DFT results

Calculations on Mg16Cd7SnTe8Se16 (space group Pm) with r2SCAN, harmonic yield a ratio of the frequencies just above and just below the lowest phonon gap in r2SCAN (1 for a gapless spectrum) of 1.3, a zero-point energy (r2SCAN) of 29.0 meV atom⁻¹ and a DFT (r2SCAN) vibrational entropy at T = 298 K of 1824 J/(mol K). Calculations on distorted-rutile NbO2 (space group I4_1/a) with r2SCAN, harmonic yield a ratio of the frequencies just above and just below the lowest phonon gap in r2SCAN (1 for a gapless spectrum) of 1.16, a zero-point energy (r2SCAN) of 67.1 meV atom⁻¹ and a DFT (r2SCAN) vibrational entropy at T = 298 K of 54.9 J/(mol K). Experimentally, NbO2 (I41/a) has a standard entropy of 54.55 J/(mol K) (298 K). With r2SCAN, harmonic, we obtain for FeSn2 (space group I4/mcm) a ratio of the frequencies just above and just below the lowest phonon gap in r2SCAN (1 for a gapless spectrum) of 1, a zero-point energy (r2SCAN) of 24.7 meV atom⁻¹ and a DFT (r2SCAN) vibrational entropy at T = 298 K of 114.3 J/(mol K). Calculations on HgIr2Se4 (space group Fd-3m) with r2SCAN, harmonic yield a ratio of the frequencies just above and just below the lowest phonon gap in r2SCAN (1 for a gapless spectrum) of 1, a zero-point energy (r2SCAN) of 30.4 meV atom⁻¹ and a DFT (r2SCAN) vibrational entropy at T = 298 K of 244.3 J/(mol K). Calculations on Zr3N4 (space group C2/m) with r2SCAN, harmonic yield a ratio of the frequencies just above and just below the lowest phonon gap in r2SCAN (1 for a gapless spectrum) of 1, a zero-point energy (r2SCAN) of 68.9 meV atom⁻¹ and a DFT (r2SCAN) vibrational entropy at T = 298 K of 124.6 J/(mol K). Calculations on Li3Mn3O8 (space group R-3m) with r2SCAN, harmonic yield a ratio of the frequencies just above and just below the lowest phonon gap in r2SCAN (1 for a gapless spectrum) of 1, a zero-point energy (r2SCAN) of 75.7 meV atom⁻¹ and a DFT (r2SCAN) vibrational entropy at T = 298 K of 202 J/(mol K). With r2SCAN, harmonic, we obtain for rock-salt NbC (space group Fm-3m) a ratio of the frequencies just above and just below the lowest phonon gap in r2SCAN (1 for a gapless spectrum) of 2.17, a zero-point energy (r2SCAN) of 69.8 meV atom⁻¹ and a DFT (r2SCAN) vibrational entropy at T = 298 K of 36.4 J/(mol K). Experiment gives it a standard entropy of 35.1 J/(mol K) (298 K). With r2SCAN, harmonic, we obtain for CuCd2AlS4 (space group Cm) a ratio of the frequencies just above and just below the lowest phonon gap in r2SCAN (1 for a gapless spectrum) of 1.2, a zero-point energy (r2SCAN) of 38.5 meV atom⁻¹ and a DFT (r2SCAN) vibrational entropy at T = 298 K of 260.8 J/(mol K). With r2SCAN, harmonic, we obtain for BiAl(BO3)2 (space group C2) a ratio of the frequencies just above and just below the lowest phonon gap in r2SCAN (1 for a gapless spectrum) of 1.02, a zero-point energy (r2SCAN) of 100.6 meV atom⁻¹ and a DFT (r2SCAN) vibrational entropy at T = 298 K of 177 J/(mol K). Calculations on AgCuGa2Te2S2 (space group C2) with r2SCAN+rVV10, harmonic yield a ratio of the frequencies just above and just below the lowest phonon gap in r2SCAN (1 for a gapless spectrum) of 1.06, a zero-point energy (r2SCAN) of 29.5 meV atom⁻¹ and a DFT (r2SCAN) vibrational entropy at T = 298 K of 300.8 J/(mol K). Calculations on Ca7SnGe16O40 (space group C2) with r2SCAN, harmonic yield a ratio of the frequencies just above and just below the lowest phonon gap in r2SCAN (1 for a gapless spectrum) of 1.06, a zero-point energy (r2SCAN) of 73.8 meV atom⁻¹ and a DFT (r2SCAN) vibrational entropy at T = 298 K of 1107 J/(mol K). With r2SCAN, harmonic, we obtain for CdAu2SnS4 (space group P2/c) a ratio of the frequencies just above and just below the lowest phonon gap in r2SCAN (1 for a gapless spectrum) of 1.2, a zero-point energy (r2SCAN) of 33.7 meV atom⁻¹ and a DFT (r2SCAN) vibrational entropy at T = 298 K of 295.2 J/(mol K).